Computed values

Task: estimate the DFT-HSE06 result for BiCuSeTe (R3m, rhombohedral).
Answer: cell volume (hexagonal axes) 334.0 Å³, number of formula units Z 3 and volume per atom 27.83 Å³

Q: What does DFT-r2SCAN give for CdFeNi4 (F-43m, cubic)?
A: The cell volume V is 297.6 Å³, the number of formula units Z is 4 and the volume per atom is 12.40 Å³.

Q: What does PET-OMat-S (machine-learned potential) give for ordered HgS0.5Se0.5 (P3m1, trigonal)?
A: The volume of the unit cell (4 atoms) is 115.7 Å³.

Q: What does DFT-PBEsol give for PtSn4 (Ccce, orthorhombic)?
A: The unit-cell volume (Z = 4) is 468.8 Å³ and the volume per atom is 23.44 Å³.

Task: estimate the DFT-r2SCAN result for AlPdY (Pbcm, orthorhombic).
Answer: unit cell volume (Z = 4) 238.9 Å³ and volume per atom 19.91 Å³

Task: estimate the r2SCAN+rVV10 result for Ag2BaRbTe4 (I4mm, tetragonal).
Answer: conventional cell volume 507.8 Å³, number of formula units Z 2 and volume per atom 31.74 Å³

Q: What does LAK give for AlO (aluminum(II) oxide) (Imm2, orthorhombic)?
A: The cell volume V (Z = 4) is 117.4 Å³.

Task: estimate the DFT-PBE result for alpha-GeTe (R3m).
Answer: volume of the unit cell (hexagonal axes, 6 atoms) 170.6 Å³

Q: What does PBE+D3 give for ordered HgSe0.5Te0.5 (P-4m2, tetragonal)?
A: The cell volume is 128.6 Å³ and the number of atoms in the cell is 4.

Q: What does DFT-PBEsol give for BaGaMgSn2 (I-4m2, tetragonal)?
A: The volume of the unit cell (10 atoms) is 277.2 Å³.

Task: estimate the r2SCAN+rVV10 result for Au2Ge2Te5 (P-3m1, trigonal).
Answer: volume of the conventional unit cell 226.8 Å³, number of formula units Z 1 and volume per atom 25.20 Å³

Task: estimate the revPBE result for Co3HfP2 (P6/mmm, hexagonal).
Answer: unit-cell volume (Z = 1) 75.73 Å³

Task: estimate the DFT-PBEsol result for ordered Mg0.5Cd0.5S (P1, triclinic).
Answer: unit cell volume (8 atoms) 183.5 Å³ and volume per atom 22.94 Å³

Q: What does DFT-HSE06 give for BiIn6Sb2SeTe2 (C2/m, monoclinic)?
A: The cell volume V is 681.9 Å³ and the number of atoms in the cell is 24.

Q: What does GFN1-xTB (tight binding) give for B2NP (P-6m2, hexagonal) (remark: doubtful: it relaxed to a cell whose proportions differ from the given one's by over 8%)?
A: The unit cell volume is 46.95 Å³, the number of formula units Z is 1 and the volume per atom is 11.74 Å³.

Q: What does DFT-r2SCAN give for HfPd9Y2 (P4/mmm, tetragonal)?
A: The unit-cell volume (12 atoms) is 200.2 Å³.